Computed values

We ran r²SCAN on HfTi$_5$Pt$_6$ (Cmmm) and found that its energy above hull is 53 meV/atom, its cohesive energy is 6.31 eV/atom, its states at Fermi level is 0.57 per eV per atom, its unenhanced Sommerfeld coefficient is 16.2 mJ/(mol K²), its density is 13.94 g/cm³ and its formation energy with spin-orbit coupling is -0.981 eV/atom.
When Hf2TiAl (Pmma) is calculated with r²SCAN, the energy above hull is 76 meV/atom, the cohesive energy is 5.45 eV/atom, the states at Fermi level is 0.55 per eV per atom, the unenhanced Sommerfeld coefficient is 5.20 mJ/(mol K²), the density is 9.26 g/cm³ and the formation energy with spin-orbit coupling is -0.201 eV/atom.
When VPt$_{12}$Al$_3$ (P4/mmm) is calculated with r²SCAN, the energy above hull is 3 meV/atom, the cohesive energy is 5.91 eV/atom, the states at Fermi level is 0.63 per eV per atom, the unenhanced Sommerfeld coefficient is 23.8 mJ/(mol K²), the density is 17.43 g/cm³ and the formation energy with spin-orbit coupling is -0.663 eV/atom.
When FeCo2 (C2/m) is calculated with r²SCAN, the energy above hull is 38 meV/atom, the cohesive energy is 4.81 eV/atom, the states at Fermi level is 0.67 per eV per atom, the unenhanced Sommerfeld coefficient is 4.77 mJ/(mol K²) and the density is 8.55 g/cm³.
We ran r²SCAN on La$_3$Co$_2$Ni$_7$ (R$\bar{3}$m) and found that its energy above hull is 59 meV/atom, its cohesive energy is 4.66 eV/atom, its states at Fermi level is 0.84 per eV per atom, its unenhanced Sommerfeld coefficient is 23.8 mJ/(mol K²) and its density is 8.64 g/cm³.
When Rb$_3$Pu$_3$SnSe$_8$ (R$\bar{3}$m) is calculated with r2SCAN+rVV10, the energy above hull is 33 meV/atom, the cohesive energy is 4.10 eV/atom, the states at Fermi level is 0.55 per eV per atom, the unenhanced Sommerfeld coefficient is 19.4 mJ/(mol K²), the density is 5.86 g/cm³ and the formation energy with spin-orbit coupling is -1.513 eV/atom.
When Ca$_2$AuGe (P4/mmm) is calculated with r²SCAN, the energy above hull is 78 meV/atom, the cohesive energy is 3.59 eV/atom, the states at Fermi level is 0.37 per eV per atom, the unenhanced Sommerfeld coefficient is 3.52 mJ/(mol K²), the density is 6.17 g/cm³ and the formation energy with spin-orbit coupling is -0.721 eV/atom.
When Mn2AuSe4 (C2/m) is calculated with r²SCAN, the energy above hull is 59 meV/atom, the cohesive energy is 3.39 eV/atom, the states at Fermi level is 0.29 per eV per atom, the unenhanced Sommerfeld coefficient is 4.76 mJ/(mol K²), the density is 6.08 g/cm³ and the formation energy with spin-orbit coupling is -0.529 eV/atom.